Au3TeI in P2_1/m by r²SCAN+rVV10 => cell volume per atom 30.2 Å³/atom
MgNi in P4/mmm by PBE => calculated density 4.86 g/cm3, energy relative to competing phases 54 meV per atom, cohesive energy per atom 3.27 eV per atom, electronic density of states at the Fermi level N(E_F) 0.38 per eV per atom